Compound; Space group; Case; Method; Remark; Result
GaxAs1−xP (x = 0.867); F-43m; randomly substituted solid solution; r²SCAN; The cell didn't keep the structure that is given, since it was strained by 5%, so its values are those of a distorted form; "mean lengths of the given structures bonds (Ga–P) 2.37 Å; mean lengths of the given structures bonds (As–P) 2.50 Å"
RbAgNiF6; P312; -; r2SCAN+U; -; hole mass (in the ab plane) 32 m_e